Calculated properties

| formula | space group | method | remark | result |
|---|---|---|---|---|
| SiH4 | Cmcm | DFT-r2SCAN | - | conventional cell volume 150.0 Å³; number of formula units Z 4 |
| erbium hafnium sulfide (Er$_{2}$HfS$_{5}$) | Pnma, no. 62 | r2SCAN+rVV10 | - | conventional cell volume (Z = 4) 626.2 Å³; volume per atom 19.57 Å³ |
| LaTiIr2Ga | I-4m2 | DFT-HSE06 | - | conventional cell volume 191.9 Å³; number of formula units Z 2 |
| La$_{3}$Au$_{3}$Bi$_{2}$AsH$_{3}$ | R3, no. 146 | DFT-PBEsol | - | conventional cell volume (hexagonal axes, 36 atoms) 725.5 Å³; volume per atom 20.15 Å³ |
| intermetallic LaYCu$_{2}$ | Amm2, no. 38 | DFT-r2SCAN | - | conventional cell volume (8 atoms) 186.2 Å³ |
| CNBr$_{3}$ | Pnma, no. 62 | r2SCAN+D4 | - | conventional cell volume (Z = 4) 556.6 Å³ |
| CuAu-ordered GaAlN$_{2}$ | - | PET-OMat-S (machine-learned potential) | - | conventional cell volume 44.76 Å³; number of formula units Z 1 |
| cesium technetium fluoride (CsTcF$_{6}$) | R$\bar{3}$m, no. 166 | DFT-PBEsol | doubtful: two programs disagree under PBEsol | conventional cell volume (hexagonal axes, 24 atoms) 435.3 Å³; volume per atom 18.14 Å³ |
| indium gallium aluminum phosphide (In$_{2}$Ga$_{3}$AlP$_{6}$) | Cm, no. 8 | DFT-PBEsol | - | conventional cell volume 523.8 Å³; number of atoms in the cell 24 |
| TlB3O5 | P212121 | DFT-r2SCAN | - | conventional cell volume 442.4 Å³; number of formula units Z 4 |
| CuSbPI | P3m1, no. 156 | optB88-vdW | - | conventional cell volume 100.7 Å³; number of formula units Z 1 |
| cadmium scandium oxide (Cd$_{2}$Sc$_{2}$O$_{5}$) | Pbam, no. 55 | r2SCAN+rVV10 | - | conventional cell volume (Z = 4) 436.3 Å³; volume per atom 12.12 Å³ |